Computed values

DFT-r2SCAN run on Ba2RhPt3Ga4 (P-4m2) finished: bulk modulus = 91 GPa
r²SCAN+rVV10 run on TaMo2 (I4/mmm) finished: bulk modulus = 259 GPa
DFT-r2SCAN run on MgAlSiP3 (C222) finished: bulk modulus = 83 GPa
DFT-r2SCAN run on Mn3GeC (Cmcm) finished: bulk modulus = 127 GPa
r²SCAN+U run on CoTiTa2O8 (Cmmm) finished: bulk modulus = 214 GPa
DFT-r2SCAN run on FeU2S5 (C2/c) finished: bulk modulus = 85 GPa
DFT-r2SCAN run on Ca3NiSi3 (C2/m) finished: bulk modulus = 55 GPa
DFT-r2SCAN run on RuTa3S8 (Imm2) finished: bulk modulus = 39 GPa
DFT-r2SCAN run on TiSiSe (P4/nmm) finished: bulk modulus = 52 GPa
DFT-r2SCAN run on ScHfPt4Si2 (Amm2) finished: bulk modulus = 206 GPa
DFT-r2SCAN run on Pd5InBi2 (I4/mmm) finished: bulk modulus = 104 GPa
DFT-PBEsol run on BaHfBi2O8 (C2/m) finished: bulk modulus = 61 GPa
DFT-r2SCAN run on SrLa2B18 (P4/mmm) finished: bulk modulus = 172 GPa
DFT-r2SCAN run on Sc3Ni4As4 (Immm) finished: bulk modulus = 139 GPa
DFT-HSE06 run on Ti4IrPd (P4/mmm) finished: bulk modulus = 172 GPa
DFT-r2SCAN run on LaRhGe (P2_1/c) finished: bulk modulus = 80 GPa